Calculated properties

With rMS-RPBEl, we obtain for YGa2AlN4 (space group Pm) a direction-averaged hole mass m_h (harmonic mean) of 1.680 m_e. With PBEsol, we obtain for CuCNS (space group P63mc) (+1.12% [0001]/[11-20] shear strain) a direction-averaged hole mass m_h (harmonic mean) of 0.718 m_e, an E_strained − E_unstrained of 0.054 meV atom⁻¹ and a shear stress component of 0.102 GPa. With r2SCAN, we obtain for MgCd2ZnTe4 (space group R3m) (R3m order with 30% unlike pairs) a direction-averaged hole mass m_h (harmonic mean) of 0.335 m_e and a total energy with respect to the R3m configuration with 40% unlike-atom pairs of 0.913 meV atom⁻¹. With r2SCAN, we obtain for Ca2TiPtO6 (space group I4/m) (remark: doubtful) a direction-averaged hole mass m_h (harmonic mean) of 1.917 m_e.